Computed values

Formula; Space group; Theory; Re(ε) at 633 nm; Imaginary part of the dielectric function at 633 nm
Pr3Al4Si6; P-3m1; r2SCAN meta-GGA; 6.8; 20
YbRu3B2; P6/mmm; r2SCAN meta-GGA; -1.3; 13
Mg2Pt4AlSi3; P-4m2; r2SCAN meta-GGA; -4.9; 14
Sc6C2PS3; C2/m; r2SCAN meta-GGA; 15; 6.1